{"formula": "AlTe (aluminum monotelluride)", "sg": "P-6m2", "xc": "r2SCAN", "ρ_calc [g/cm3]": 3.93, "signed distance to the hull of all other phases (positive above) [meV per atom]": -2, "E_coh [eV per atom]": 3.40}
{"formula": "BiYSr2O6", "sg": "Pn-3", "xc": "r2SCANh", "theoretical minimum vertical gap between the valence and conduction bands [eV]": 3.91, "ρ_calc [g/cm3]": 6.35, "signed distance to the hull of all other phases (positive above) [meV per atom]": 32}
{"formula": "SnBa2S4", "sg": "Ama2", "xc": "r2SCAN+rVV10", "remark": "without LO-TO splitting", "top zone-centre optical mode [cm-1]": 351}
{"formula": "CrNaCs2I6", "sg": "P-3m1", "xc": "r2SCAN+U+rVV10", "convex hull distance ΔE_hull [meV per atom]": 16, "ρ_calc [g/cm3]": 4.50, "heat of formation with spin-orbit effects included [eV per atom]": -1.231}
{"formula": "L12 PbPt3", "case": "n-type carriers", "xc": "HSE06+SOC", "S at carrier concentration 1e+18 cm⁻³ and T = 600 K [μV K⁻¹]": 26, "S at carrier concentration 1e+19 cm⁻³ and T = 600 K [μV K⁻¹]": 26, "S at carrier concentration 1e+20 cm⁻³ and T = 600 K [μV K⁻¹]": 18, "S at carrier concentration 1e+21 cm⁻³ and T = 600 K [μV K⁻¹]": -49}
{"formula": "CoUSbH2", "sg": "P6_3/mmc", "xc": "HSE06", "theoretical bandgap [eV]": 0.00}
{"formula": "TlErP2Se6", "sg": "P21", "xc": "r2SCAN+rVV10 and r2SCAN", "electron polaron coupling constant α": 2.03, "conduction-band polaron binding energy [meV]": 32, "electron polaron mass [m0]": 2.2, "hole polaron coupling constant (Froehlich alpha)": 1.58, "polaronic binding energy of a hole [meV]": 25, "hole-polaron mass m_pol [m0]": 1.2}
{"formula": "AgO4F", "sg": "C2/m", "xc": "r2SCAN+rVV10", "volume [A^3/atom]": 13.8}
{"formula": "Sn3Pr5(10-11)", "sg": "P6_3/mcm", "case": "terminated by a half layer of Pr over Sn, Pr, PrSn, Pr, Sn and 2 Pr", "xc": "r2SCAN", "γ_surf [J/m^2]": 0.94}
{"formula": "tetradymite-type Sb2Te2Se", "xc": "HSE06+SOC", "undoped conductivity σ along lattice vector a divided by scattering time τ at 600 K [×10¹⁸ per Ω m s]": 0.55, "undoped conductivity σ along lattice vector a divided by scattering time τ at 900 K [×10¹⁸ per Ω m s]": 1.6, "ratio of c-axis electrical conductivity to relaxation time at 600 K without doping [×10¹⁸ per Ω m s]": 0.20, "ratio of c-axis electrical conductivity to relaxation time at 900 K without doping [×10¹⁸ per Ω m s]": 0.56}
{"formula": "Ba2AsF7", "sg": "C2/c", "xc": "r2SCAN+SOC", "spin splitting of the valence band [meV]": 0.00, "valence-band linear Rashba/Dresselhaus spin-splitting coefficient [eV Å]": 0.00, "CB spin splitting [meV]": 0.00, "SOC-induced spin-splitting parameter α (conduction band) [eV Å]": 0.00}
{"formula": "La10Sn4O3", "sg": "I4/mmm", "xc": "r2SCAN", "E_form [eV per atom]": -1.59}
{"formula": "AuAgMg2", "sg": "Fm-3m", "xc": "r2SCAN", "CIE L*": 92, "a*": -4, "b* value": -3, "C* value in CIELAB color space": 5}
{"formula": "La3ZrP5", "sg": "P63/mcm", "xc": "r2SCAN", "real dielectric function ε1(633 nm)": 11, "imaginary part of the relative permittivity at 633 nm": 14}
{"formula": "ScMgIn", "sg": "P63/mmc", "xc": "r2SCAN", "spontaneous magnetization [T]": 0.017, "Fermi-level spin polarization [%]": -20}
{"formula": "BaNi2Si", "sg": "Pmmn", "case": "dilute Ga solute", "xc": "r2SCAN", "remark": "it replaces Si; with a chemical potential of -1.82 eV for the replaced atom", "ΔH_sol (elemental solute reference) [eV]": -1.17}
{"formula": "Sc3CuS", "sg": "Cmcm", "xc": "r2SCAN", "volume [A^3/atom]": 19.4}
{"formula": "Ba4Mo6O19", "sg": "I23", "xc": "a learned potential, quasi-harmonic to first order, on a structure that the potential relaxed and DFT didn't", "thermal expansion coefficient along the c axis at room temperature from a machine-learned potential [ppm/°C]": 4.9}
{"formula": "orthorhombic chromium monoboride", "xc": "r2SCAN", "reflectivity (450 nm) [%]": 46, "reflectivity (550 nm) [%]": 50, "reflectivity (633 nm) [%]": 57, "reflectivity (650 nm) [%]": 58}
{"formula": "filled skutterudite Ru4ThP12", "case": "neutral point defect P_Ru, 34-atom cell, μi = μi(pure element)", "xc": "TPSS", "remark": "doubtful: it includes the strain energy of another functional's geometry", "formation energy E_f [eV]": 4.49}
{"formula": "MoNa6As4", "sg": "P6_3mc", "xc": "r2SCAN+rVV10 shifted to the HSE06 gap", "ordinary index no at 589 nm (E ⊥ c)": 2.65, "refractive index nc at 589 nm": 2.33}
{"formula": "Ni2TaZr3", "sg": "Fmm2", "xc": "r2SCAN", "E_form [eV per atom]": -0.26}
{"formula": "Ba2TiSe3S", "sg": "Immm", "xc": "r2SCAN+rVV10", "electric field gradient (EFG) Vzz at barium nuclei [×10²¹ V/m²]": -1.08, "ηQ(Ba)": 0.56, "magnitude of CQ(Ba) [MHz]": 6.18, "highest pure quadrupole resonance frequency of barium [MHz]": 3.24, "electric field gradient (EFG) Vzz at titanium nuclei [×10²¹ V/m²]": -1.69, "ηQ(Ti)": 0.20}
{"formula": "VTc(110) [Pm-3m]/CuBS2(101) [I-42d] junction", "xc": "r2SCAN+rVV10", "shortest film–substrate distance [Å]": 2.34, "interface dipole [eV]": 0.68}